Calculated properties

- TlNiRhCl6 [P-31m]: r2SCAN+rVV10 hole conductivity effective mass (directional harmonic mean) 0.742 m₀, maximum local spin moment 1.559 μB